DFT results

Cu4Al (space group P213, no. 198) by r²SCAN → number of 3d electrons per copper atom in filled states 9.8, mean energy of the filled copper 3d states measured from the Fermi level -3.14 eV, number of 3p electrons per aluminum atom in filled states 3.0, mean energy of the filled aluminum 3p states measured from the Fermi level -3.73 eV
K3Sm2SbTe6 (space group C2/m, no. 12) by r2SCAN+rVV10 → number of 3p electrons per potassium atom in filled states 6.0, potassium 3p band centre (filled states only, valence band top at zero) -13.66 eV, number of 5d electrons per samarium atom in filled states 1.9, number of 5s electrons per antimony atom in filled states 1.9, antimony 5s band centre (filled states only, valence band top at zero) -8.19 eV, number of 5p electrons per antimony atom in filled states 2.5
Sc3NiAl3Ge2 (space group P-62m, no. 189) by r²SCAN → number of 4s electrons per germanium atom in filled states 1.3, mean energy of the filled germanium 4s states measured from the Fermi level -9.46 eV, number of 4p electrons per germanium atom in filled states 3.2, mean energy of the filled germanium 4p states measured from the Fermi level -3.42 eV
Fe(H2PO4)3 (space group R-3c) by r2SCAN+U → number of 3d electrons per iron atom in filled states 5.6, iron 3d band centre (filled states only, valence band top at zero) -5.42 eV, number of 1s electrons per hydrogen atom in filled states 0.3, hydrogen 1s band centre (filled states only, valence band top at zero) -7.09 eV, number of 3p electrons per phosphorus atom in filled states 1.1, phosphorus 3p band centre (filled states only, valence band top at zero) -5.28 eV
NaCdSbTe3 (space group P21/m, no. 11) by r2SCAN+rVV10 → number of 4d electrons per cadmium atom in filled states 10, cadmium 4d band centre (filled states only, valence band top at zero) -8.57 eV, number of 5s electrons per antimony atom in filled states 1.9, antimony 5s band centre (filled states only, valence band top at zero) -8.43 eV, number of 5p electrons per antimony atom in filled states 2.7, number of 5s electrons per tellurium atom in filled states 1.9
Fe5Ni2Ir (space group I4/mmm, no. 139) by r²SCAN → number of 3d electrons per iron atom in filled states 6.6, mean energy of the filled iron 3d states measured from the Fermi level -3.25 eV, number of 3d electrons per nickel atom in filled states 8.8, mean energy of the filled nickel 3d states measured from the Fermi level -2.63 eV, number of 5d electrons per iridium atom in filled states 8.2, mean energy of the filled iridium 5d states measured from the Fermi level -3.74 eV
Zr4PdGa (space group P4/mcc, no. 124) by r²SCAN → number of 4p electrons per gallium atom in filled states 2.5, mean energy of the filled gallium 4p states measured from the Fermi level -2.16 eV
Ba2AgSn7 (space group P-4m2, no. 115) by r²SCAN → number of 5p electrons per barium atom in filled states 6.0, mean energy of the filled barium 5p states measured from the Fermi level -14.54 eV, number of 4d electrons per silver atom in filled states 9.9, mean energy of the filled silver 4d states measured from the Fermi level -4.71 eV, number of 5s electrons per tin atom in filled states 1.5, mean energy of the filled tin 5s states measured from the Fermi level -7.39 eV
CeAg3Br8 (space group R-3m, no. 166) by r2SCAN+rVV10 → number of 4d electrons per silver atom in filled states 9.8, mean energy of the filled silver 4d states measured from the Fermi level -2.77 eV, number of 5d electrons per cerium atom in filled states 2.0, number of 4f electrons per cerium atom in filled states 1.0, mean energy of the filled cerium 4f states measured from the Fermi level -1.46 eV, number of 4p electrons per bromine atom in filled states 5.3
monoclinic Lu4Al2O9 by r²SCAN → number of 5d electrons per lutetium atom in filled states 1.2, lutetium 5d band centre (filled states only, valence band top at zero) -2.48 eV, number of 4f electrons per lutetium atom in filled states 14, lutetium 4f band centre (filled states only, valence band top at zero) -1.52 eV, number of 3p electrons per aluminum atom in filled states 0.7, aluminum 3p band centre (filled states only, valence band top at zero) -3.13 eV
TiV2N (space group P4/nmm, no. 129) by r²SCAN → number of 3d electrons per titanium atom in filled states 2.6, mean energy of the filled titanium 3d states measured from the Fermi level -3.29 eV, number of 3d electrons per vanadium atom in filled states 3.9, mean energy of the filled vanadium 3d states measured from the Fermi level -1.62 eV, number of 2p electrons per nitrogen atom in filled states 4.2, mean energy of the filled nitrogen 2p states measured from the Fermi level -5.57 eV
Pb4SnPoS4 (space group R3m, no. 160) by r2SCAN+rVV10 → number of 6s electrons per lead atom in filled states 1.9, lead 6s band centre (filled states only, valence band top at zero) -7.72 eV, number of 6p electrons per lead atom in filled states 1.6, number of 5s electrons per tin atom in filled states 1.9, tin 5s band centre (filled states only, valence band top at zero) -5.86 eV, number of 5p electrons per tin atom in filled states 1.8
LaMgGa4 (space group P6/mmm, no. 191) by r²SCAN → number of 4p electrons per gallium atom in filled states 2.2, mean energy of the filled gallium 4p states measured from the Fermi level -3.23 eV
MnRu4Al3 (space group P4/mmm, no. 123) by r²SCAN → number of 3d electrons per manganese atom in filled states 5.5, mean energy of the filled manganese 3d states measured from the Fermi level -2.61 eV, number of 4d electrons per ruthenium atom in filled states 7.5, mean energy of the filled ruthenium 4d states measured from the Fermi level -2.31 eV, number of 3p electrons per aluminum atom in filled states 2.1, mean energy of the filled aluminum 3p states measured from the Fermi level -3.60 eV
CaY2Ag2Al7 (space group R-3m, no. 166) by r²SCAN → number of 4d electrons per yttrium atom in filled states 2.2, mean energy of the filled yttrium 4d states measured from the Fermi level -1.83 eV, number of 4d electrons per silver atom in filled states 9.8, mean energy of the filled silver 4d states measured from the Fermi level -5.72 eV, number of 3p electrons per aluminum atom in filled states 2.4, mean energy of the filled aluminum 3p states measured from the Fermi level -3.13 eV
VPd2Au (space group Cmcm, no. 63) by r²SCAN → number of 3d electrons per vanadium atom in filled states 3.7, mean energy of the filled vanadium 3d states measured from the Fermi level -1.84 eV, number of 4d electrons per palladium atom in filled states 9.3, mean energy of the filled palladium 4d states measured from the Fermi level -3.13 eV, number of 5d electrons per gold atom in filled states 9.6, mean energy of the filled gold 5d states measured from the Fermi level -5.00 eV
Ag4In (space group I4/m, no. 87) by r²SCAN → number of 4d electrons per silver atom in filled states 9.8, mean energy of the filled silver 4d states measured from the Fermi level -5.00 eV, number of 5s electrons per indium atom in filled states 1.4, mean energy of the filled indium 5s states measured from the Fermi level -5.94 eV, number of 5p electrons per indium atom in filled states 2.7, mean energy of the filled indium 5p states measured from the Fermi level -3.24 eV
PdPt5 (space group Cmmm) by r²SCAN → number of 4d electrons per palladium atom in filled states 9.2, mean energy of the filled palladium 4d states measured from the Fermi level -2.77 eV, number of 5d electrons per platinum atom in filled states 8.9, mean energy of the filled platinum 5d states measured from the Fermi level -3.34 eV
C18H30N4S2 (space group P-1, no. 2) by r2SCAN+rVV10 → number of 3p electrons per sulfur atom in filled states 3.9, sulfur 3p band centre (filled states only, valence band top at zero) -3.44 eV
PdCuZnAl (space group P4mm, no. 99) by r²SCAN → number of 3p electrons per aluminum atom in filled states 2.6, mean energy of the filled aluminum 3p states measured from the Fermi level -4.30 eV
Rb3OsO4(OH)2 (space group P21/m, no. 11) by r²SCAN → number of 1s electrons per hydrogen atom in filled states 0.3, hydrogen 1s band centre (filled states only, valence band top at zero) -6.23 eV
OsC3O3I2 (space group C2/m, no. 12) by r2SCAN+rVV10 → number of 5d electrons per osmium atom in filled states 6.7, osmium 5d band centre (filled states only, valence band top at zero) -3.61 eV, number of 2p electrons per carbon atom in filled states 2.1, carbon 2p band centre (filled states only, valence band top at zero) -6.67 eV, number of 2p electrons per oxygen atom in filled states 4.3, oxygen 2p band centre (filled states only, valence band top at zero) -6.57 eV
LaPt4Zn (space group F-43m) by r²SCAN → number of 5d electrons per lanthanum atom in filled states 2.4, mean energy of the filled lanthanum 5d states measured from the Fermi level -3.20 eV, number of 4f electrons per lanthanum atom in filled states 0.2, mean energy of the filled lanthanum 4f states measured from the Fermi level -2.12 eV, number of 5d electrons per platinum atom in filled states 9.0, mean energy of the filled platinum 5d states measured from the Fermi level -3.18 eV
Ti2Rh (space group Cmcm, no. 63) by r²SCAN → number of 3d electrons per titanium atom in filled states 2.9, mean energy of the filled titanium 3d states measured from the Fermi level -1.86 eV, number of 4d electrons per rhodium atom in filled states 8.3, mean energy of the filled rhodium 4d states measured from the Fermi level -3.54 eV